First-principles data

At the MACE-MPA-0 (machine-learned potential) level, monoclinic NaLiMgZrSe4 (P2/m, no. 10) shows a unit-cell volume of 179.1 Å³ and a number of formula units Z of 1.
At the r2SCAN+U level, monoclinic Na2V3O5 (Cm, no. 8) shows a unit-cell volume of 209.0 Å³ and a number of formula units Z of 2.